Simulation summary

AsP3 [Cm] by HSE06 + SOC => undoped Seebeck coefficient (300 K) -314 μV/K, undoped Seebeck coefficient (600 K) -200 μV/K, undoped Seebeck coefficient (900 K) -159 μV/K
LuAlTa2O8 [P2/m] by DFT-PBEsol => lowest optical phonon at the zone centre (negative if imaginary) 34.35 cm⁻¹, mean electronic relative permittivity 4.895, long-wavelength refractive index (mean over directions) 2.212
tetragonal terbium oxytelluride (Tb2O2Te) [I4/mmm] by r2SCAN with the gap of HSE06, with independent particles => film's extinction coefficient k at 248 nm 1.47, film's refractive index n at 248 nm 2.93
InBiO2 [R-3m] by DFT (LDA) => theoretical band gap 0.0 eV
monoclinic MgZr4O9 [C2/m] by DFT-r2SCAN => isochoric specific heat at 298 K 0.489 J/(g K)
triclinic C28H16Cu2FeN12 [P-1] by r2SCAN+rVV10 => hole density of states mass 9.1 m_e, effective density of valence states at 300 K 6.9e+20 per cm³, distance to the next valence band 0.11 eV
rhombohedral Tl6RuO6 [R-3] by DFT-r2SCAN => states at Fermi level with spin-orbit coupling 0.18 per eV per atom
cubic RbK4Ag3F12 [Im-3] by DFT-r2SCAN => volume 19 Å³ per atom